DFT results

| Compound | Space group | System | Functional | Remark | Result | measured |
|---|---|---|---|---|---|---|
| moncheite (PtTe2) | - | - | r2SCAN+rVV10 | - | mass per unit volume 9.97 g/cm³; cohesive energy 4.14 eV per atom; electronic density of states at the Fermi level N(EF) 0.403 per eV per atom | density 10.16 g/cm³ (moncheite) |
| tetragonal MnScSi(001) surface | P4/nmm | 13.3 Å slab | GGA-PBEsol | - | mean nearest-neighbour distance 2.505 Å; slab thickness between the outermost nuclei 10.88 Å; shortest nearest-neighbor distance 2.389 Å | - |
| SnGeTe2 | Pm | - | r2SCAN+rVV10 | - | calculated energy gap 0.14 eV | - |
| trigonal Cs2H6NaRh | P-3m1 | - | r²SCAN | - | magnitude of e²qQ/h at the Na site 8.98 MHz; Na NQR frequency ν_NQR (highest line) 4.49 MHz; electric field gradient (EFG) Vzz at rhodium nuclei 2.32 ×10²¹ V/m²; EFG asymmetry parameter η at the Rh site 0.00; electric field gradient (EFG) Vzz at hydrogen nuclei 0.97 ×10²¹ V/m²; EFG asymmetry parameter η at the H site 0.12 | - |
| P-phase Cu2MoS4 | - | Tm-for-Cu substitution | HSE | further charges may be stable; 4f levels left out | double donor level (+/2+) above Ev 0.52 eV; double donor level (+/2+) below Ec 1.31 eV; donor level (0/+) above Ev 1.41 eV; donor level (0/+) below Ec 0.41 eV | - |
| orthorhombic Fe6Ga6Y | Immm | neutral Ga vacancy (VGa) (site 3 of 3), supercell of 26 atoms | GGA-PBEsol | - | average nearest-neighbor outward relaxation at the defect site -0.039 Å; maximum host-atom displacement 0.154 Å | - |
| μ-Nb6Co7 | R-3m | - | r²SCAN | - | average on-site force constant of Nb 146 N/m; average on-site force constant of Co 157 N/m | - |
| monoclinic Cl4In2NaTl | P2/m | - | SevenNet-0 (machine-learned potential) | - | formation energy -1.17 eV per atom | - |